DFT results

When Au1 Cl2 Fr3 (space group Immm, orthorhombic) is calculated with r2SCAN+rVV10, the enthalpy of formation is -1.5 eV/atom.
When F11 O1 V3 (space group Pc, monoclinic) is calculated with r2SCAN+U+rVV10, the enthalpy of formation is -2.9 eV/atom.